Crystal, Space group, Theory, Result
VCeOTe2, C2/m, DFT (r2SCAN), unit cell volume (Z = 4) 452.4 Å³
Pb2Si6C5Ge3, P3m1, DFT (PBE), unit cell volume 260.2 Å³; number of atoms in the cell 16
SrMgS2O8, P-3m1, MS-B86bl, unit cell volume (12 atoms) 165.8 Å³
HfCu2Rb2Te4, C2/m, PET-OMat-S (machine-learned potential), unit cell volume 544.5 Å³; number of atoms in the cell 18
BaPtGe3, I4mm, MACE-MPA-0 (machine-learned potential), unit cell volume (10 atoms) 222.3 Å³
Cu2GeSSe2, Cmc21, DFT (PBEsol), unit cell volume 483.6 Å³; number of formula units Z 4
Ga2SeI4, I4/mmm, DFT (r2SCAN), unit cell volume 527.5 Å³; number of formula units Z 2
MgTiNi2Bi2, P-4m2, DFT (r2SCAN), unit cell volume 114.0 Å³; number of formula units Z 1
Ni2RuCdC, P4/mmm, AM05, unit cell volume (5 atoms) 59.01 Å³; volume per atom 11.80 Å³
La2CaBa3Te6, C2/m, r2SCAN+rVV10, unit cell volume 899.3 Å³; number of atoms in the cell 24
Pb6Ba2Se5S3, I4/mmm, DFT (PBEsol), unit cell volume 932.8 Å³; number of atoms in the cell 32; volume per atom 29.15 Å³
Ni3Mg2As, P63/mmc, DFT (PBEsol), unit cell volume 159.3 Å³; number of atoms in the cell 12
Ag2Sc2TeSe3, Fmm2, DFT (r2SCAN), unit cell volume 929.7 Å³; number of formula units Z 4
TiBaO3, Pm-3m, DFT (r2SCAN), unit cell volume (5 atoms) 63.89 Å³
PtSrS2O, Cmcm, HISS+SOC, unit cell volume 392.8 Å³; number of atoms in the cell 20
SrAgAs, P63/mmc, DFT (r2SCAN), unit cell volume 149.2 Å³; number of atoms in the cell 6